Simulation summary

Calculations on barium dititanate (BaTi2O5) (C2/m) with r²SCAN yield a mass density of 5.11 g/cm³. As measured, BaTi2O5 (monoclinic, C2) has a density of 5.2 g/cm³ (single crystal).
With r2SCAN+rVV10, we obtain for YScTe3 (P2/c) a mass density of 5.34 g/cm³, an energy above the convex hull of competing phases of 8 meV per atom and a cohesive energy (E_coh) of 4.77 eV per atom.
With r²SCAN, we obtain for Re2GeSi2 (I4/mmm) (NSP calculation) a mass density of 12.34 g/cm³, a cohesive energy (E_coh) of 5.82 eV per atom and an electronic density of states at the Fermi level N(E_F) of 0.216 per eV per atom.
With GGA-PBEsol, we obtain for Ta2Cr4Si5 (Ibam) a mass density of 8.48 g/cm³, an energy above the convex hull of competing phases of -11 meV per atom and an electronic density of states at the Fermi level N(E_F) of 0.78 per eV per atom.
Calculations on a-Mo68Ta26Si6 (at.%) with r²SCAN (remark: a learned potential made the glass; some cells are partly ordered) yield a ρ of 11.5 g/cm³.
With r²SCAN, we obtain for MgSc2Ni (P4/mmm) a mass density of 3.637 g/cm³, a mean nearest-neighbour distance of 2.823 Å, a cell length a of 3.162 Å, a unit-cell edge length c of 7.895 Å and a mean Ni-site bond distance (CN = 8) of 2.709 Å.
With r2SCAN+rVV10, we obtain for La4IrTe3 (Cmmm) a mass density of 7.23 g/cm³ and a bulk modulus (K) of 59.4 GPa.
With r²SCAN, we obtain for Mo3Ge2N2 (Pbcm) a mass density of 8.43 g/cm³, a cohesive energy (E_coh) of 4.94 eV per atom and an electronic density of states at the Fermi level N(E_F) of 0.554 per eV per atom.
Calculations on TaGe (Pnma) with r²SCAN yield a mass density of 12.70 g/cm³, an energy above the convex hull of competing phases of 264 meV per atom, a cohesive energy (E_coh) of 5.99 eV per atom and an electronic density of states at the Fermi level N(E_F) of 0.67 per eV per atom.
Calculations on Mg16NS15 (Fmm2) with r2SCANh yield a mass density of 2.09 g/cm³ and an energy above the convex hull of competing phases of 100 meV per atom.
With r2SCAN+rVV10, we obtain for Na4RuPt6Bi6 (Im-3m) a mass density of 12.47 g/cm³, a cohesive energy (E_coh) of 3.97 eV per atom and an electronic density of states at the Fermi level N(E_F) of 0.362 per eV per atom.
Calculations on Tl4TiO4 (P4/mbm) with r²SCAN yield a mass density of 7.15 g/cm³, an energy above the convex hull of competing phases of 85 meV per atom and a cohesive energy (E_coh) of 4.23 eV per atom.
With r2SCAN+rVV10, we obtain for CuInAs2O4BrF (P-1) a mass density of 4.92 g/cm³, an energy above the convex hull of competing phases of 25 meV per atom and a cohesive energy (E_coh) of 4.07 eV per atom.
Calculations on Ba4La2Fe3GaO12F2 (P4mm) with r2SCAN+U yield a mass density of 6.33 g/cm³ and an energy above the convex hull of competing phases of 14 meV per atom.
With r2SCAN+rVV10, we obtain for magnesium bismuthate (Bi2MgO6) (P42/mnm) a mass density of 7.88 g/cm³, an energy above the convex hull of competing phases of 13 meV per atom and a cohesive energy (E_coh) of 4.12 eV per atom.
Calculations on amorphous Al69Si23Ca8 oxide with r2SCAN+rVV10 (remark: a learned potential made the glass) yield a ρ of 2.95 g/cm³.
With r2SCAN+rVV10, we obtain for Sc3InSe4 (R-3m) a mass density of 5.21 g/cm³, an energy above the convex hull of competing phases of 131 meV per atom, a cohesive energy (E_coh) of 4.86 eV per atom and an electronic density of states at the Fermi level N(E_F) of 0.44 per eV per atom.
Calculations on K2ZnGeTe4 (I-42m) with r2SCAN+rVV10 yield a mass density of 4.81 g/cm³, an energy above the convex hull of competing phases of -15 meV per atom and a cohesive energy (E_coh) of 2.92 eV per atom.
Calculations on PuOI (P4/nmm) with GGA-PBEsol yield a mass density of 8.965 g/cm³, a mean nearest-neighbour distance of 2.635 Å and an average bond length from I to its 18 closest atoms of 3.875 Å. As measured, it has a density of 8.46 g/cm³ (tetragonal, PbFCl type).
Calculations on NbMo2Tc3 (P-3m1) with r2SCAN+rVV10 yield a mass density of 10.51 g/cm³, an energy above the convex hull of competing phases of 59 meV per atom, a cohesive energy (E_coh) of 6.50 eV per atom and an electronic density of states at the Fermi level N(E_F) of 0.90 per eV per atom.
With HSE06, we obtain for ordered PbS0.5Te0.5 (Cmmm) a mass density of 7.830 g/cm³, a mean nearest-neighbour distance of 3.043 Å, a cell length a of 8.795 Å, a length of lattice vector b of 12.54 Å and a unit-cell edge length c of 8.827 Å.
With r2SCAN+rVV10, we obtain for amorphous Si30Ge12Te58 (remark: a learned potential made the glass) a ρ of 4.502 g/cm³, a Young's modulus of 22.0 GPa, a mean coordination number ⟨r⟩ of 2.84, an average bond distance of 2.544 Å and a formation energy per atom of 0.0371 eV per atom.
Calculations on manganese diselenide (MnSe2) (Pnnm) with r²SCAN yield a mass density of 5.28 g/cm³, an energy above the convex hull of competing phases of 75 meV per atom and a cohesive energy (E_coh) of 3.36 eV per atom.
With r²SCAN, we obtain for Sc2NiAs (Pmc21) a mass density of 5.26 g/cm³, an energy above the convex hull of competing phases of 41 meV per atom, a cohesive energy (E_coh) of 4.88 eV per atom and an electronic density of states at the Fermi level N(E_F) of 0.48 per eV per atom.
Calculations on Li4InGa3Te8 (P-4) with r2SCAN+rVV10 yield a mass density of 4.70 g/cm³, an energy above the convex hull of competing phases of 2 meV per atom and a cohesive energy (E_coh) of 3.11 eV per atom.
Calculations on CaPdGa4 (Cmcm) with r²SCAN yield a mass density of 6.383 g/cm³, a mean nearest-neighbour distance of 2.624 Å, a cell length a of 4.261 Å, a length of lattice vector b of 15.48 Å, a unit-cell edge length c of 6.711 Å and an average distance from the Ga site to the atoms in its nearest-neighbour shell of 2.894 Å.
With r²SCAN, we obtain for La2Zr2O7 (Cmc21) a mass density of 5.83 g/cm³. Experiment gives La2Zr2O7 (Fd-3m) a density of 6.05 g/cm³.
Calculations on TiPd2Al3 (P4/mmm) with r²SCAN yield a mass density of 6.36 g/cm³, an energy above the convex hull of competing phases of 29 meV per atom, a cohesive energy (E_coh) of 4.69 eV per atom and an electronic density of states at the Fermi level N(E_F) of 0.38 per eV per atom.
With r2SCAN+rVV10, we obtain for non-crystalline (Ta2O5)0.708(La2O3)0.179(ZnO)0.113 (remark: a learned potential made the glass) a ρ of 7.42 g/cm³.
Calculations on non-crystalline (Bi2O3)0.558(SiO2)0.333(Al2O3)0.108 with r2SCAN+rVV10 (remark: a learned potential made the glass) yield a ρ of 7.045 g/cm³, a Young's modulus of 57.059 GPa, a mean cationic coordination number ⟨CN⟩ of 4.822, an average bond distance of 2.119 Å and a formation energy per atom of -1.947 eV per atom.
With r2SCAN+rVV10, we obtain for RbMnP (P4/nmm) a mass density of 3.95 g/cm³, an energy above the convex hull of competing phases of -106 meV per atom and a cohesive energy (E_coh) of 3.27 eV per atom.
With r²SCAN, we obtain for MgZn5Ti12O30 (P1) a mass density of 4.25 g/cm³, an energy above the convex hull of competing phases of 22 meV per atom and a cohesive energy (E_coh) of 6.09 eV per atom.